Calculated properties

MS2 gives IrAsTe [P2<sub>1</sub>3] a volume of the unit cell of 233.0 Å³ and a number of atoms in the cell of 12.
PET-OMAD-S (machine-learned potential) predicts that BaPdZn<sub>2</sub> [R-3m] has a unit cell volume (hexagonal axes, Z = 3) of 280.4 Å³.
rev-vdW-DF2 predicts that Zr<sub>4</sub>N<sub>4</sub>BrClI<sub>2</sub> [C2] has a unit cell volume of 555.5 Å³, a number of formula units Z of 2 and a volume per atom of 23.15 Å³.
DFT-LDA gives Cu<sub>2</sub>ScAlO<sub>4</sub> [C2/m] a unit cell volume of 175.3 Å³ and a number of formula units Z of 2.
r2SCAN meta-GGA predicts that Cr<sub>2</sub>S<sub>3</sub> [R-3c] has a volume of the unit cell (hexagonal axes, Z = 6) of 513.2 Å³.
r2SCAN0 predicts that BaGa<sub>4</sub>Se<sub>7</sub> [Pc] has a unit cell volume of 639.8 Å³, a number of formula units Z of 2 and a volume per atom of 26.66 Å³.
WC gives GaAl6P2As5 [R3m] a cell volume V (hexagonal axes) of 942.2 Å³ and a number of atoms in the cell of 42.
HSEsol predicts that KBiO<sub>2</sub> [C2/c] has a cell volume V of 297.4 Å³ and a number of atoms in the cell of 16.
r2SCAN meta-GGA gives BeCu2GeS4 [I-4] a volume of the unit cell (Z = 2) of 274.1 Å³ and a volume per atom of 17.13 Å³.
EAM (force field) predicts that Ti6Co2NiPd3 [Cmmm] has a cell volume V (Z = 2) of 369.7 Å³.
LAK predicts that B2 CoAl has a unit cell volume of 23.08 Å³, a number of formula units Z of 1 and a volume per atom of 11.54 Å³.
DFT (PBE) predicts that Sr<sub>5</sub>Cr<sub>2</sub>C<sub>6</sub> [R-3m] has a volume of the conventional unit cell (hexagonal axes) of 792.9 Å³ and a number of formula units Z of 3.
optB88-vdW predicts that antiperovskite Sr3PbO [Pm-3m] has a unit-cell volume of 138.0 Å³ and a number of formula units Z of 1.
DFT (PBE) gives RhAl<sub>3</sub> [P4/mmm] a unit cell volume of 61.32 Å³ and a number of atoms in the cell of 4.
r2SCAN meta-GGA predicts that BiMg<sub>4</sub>Se<sub>2</sub>I [I-4] has a unit cell volume of 499.5 Å³, a number of formula units Z of 2 and a volume per atom of 31.22 Å³.
GFN1-xTB (tight binding) gives AlB<sub>5</sub>N<sub>4</sub>P<sub>2</sub> [Amm2] a volume of the conventional unit cell of 297.0 Å³ and a number of atoms in the cell of 24.